formula; symmetry; functional; result
Cs3AsF6; Fm-3m; WC; conventional cell volume (40 atoms) 892.2 Å³
Rb3V5O14; P31m; DFT-r2SCAN; "unit-cell volume 348.5 Å³; number of atoms in the cell 22"
Li3ClI2; Imm2; DFT-r2SCAN; "cell volume 339.7 Å³; number of formula units Z 2"
Sn2Cu2Pr; P4/nmm; DFT-r2SCAN; "unit cell volume 212.9 Å³; number of formula units Z 2"
Au3BiI6; R3; r2SCAN+rVV10; volume of the conventional unit cell (hexagonal axes, Z = 3) 1149 Å³
ZrNbTaAu2; Cmcm; HSE12; "unit-cell volume 367.9 Å³; number of formula units Z 4; volume per atom 18.39 Å³"
Hf3S; R-3c; MS1; "unit cell volume (hexagonal axes) 487.9 Å³; number of atoms in the cell 24"
Sb3Al3N2As4; P3m1; DFT-HSE06; "unit-cell volume (12 atoms) 267.9 Å³; volume per atom 22.33 Å³"
CuGePS; R3m; DFT-PBEsol; volume of the unit cell (hexagonal axes, 12 atoms) 221.2 Å³
Ag2S2O5; P1; r2SCAN+rVV10; "unit cell volume 252.0 Å³; number of atoms in the cell 18"
Ga6Pd2Ni2Ca; Amm2; OFR2; "unit-cell volume 340.6 Å³; number of atoms in the cell 22; volume per atom 15.48 Å³"
Cs2GeI4; I4/mmm; DFT-PBEsol; unit cell volume (Z = 2) 633.3 Å³
IrO2; P42/mnm; B3LYP; "volume of the unit cell 64.98 Å³; number of atoms in the cell 6"
Sn3Pd2Ca3; C2/m; PET-OMAD-S (machine-learned potential); cell volume (Z = 2) 387.0 Å³
GaAl3P2As2; P-1; PET-OMAD-S (machine-learned potential); "unit cell volume (16 atoms) 354.1 Å³; volume per atom 22.13 Å³"
Ge2Cd2SeTe3; Pmmm; PET-OMat-S (machine-learned potential); "cell volume V 215.5 Å³; number of formula units Z 1; volume per atom 26.94 Å³"
Al2Ir2CoVTi2; P-4m2; DFT-r2SCAN; "cell volume 112.2 Å³; number of formula units Z 1"
MoLa2N2O2; P-6m2; PET-OMat-S (machine-learned potential); "unit cell volume 110.2 Å³; number of atoms in the cell 7"
alpha-PbO2-type SnO2; -; PET-OMat-S (machine-learned potential); conventional cell volume (Z = 4) 148.5 Å³
In2SiSTe2; I4mm; PET-OMat-S (machine-learned potential); "volume of the unit cell 344.4 Å³; number of atoms in the cell 12"
Sn2NiCo; P21/m; DFT-PBEsol; volume of the conventional unit cell (Z = 2) 127.8 Å³
In2Si2O7; P21/c; DFT-r2SCAN; "unit-cell volume 261.3 Å³; number of formula units Z 2"
Ni3AlTe2; P63/mmc; r2SCAN+rVV10; "unit cell volume 216.5 Å³; number of formula units Z 2; volume per atom 18.04 Å³"
Zr2Cr3Bi; P21/m; DFT-r2SCAN; volume of the conventional unit cell (12 atoms) 228.7 Å³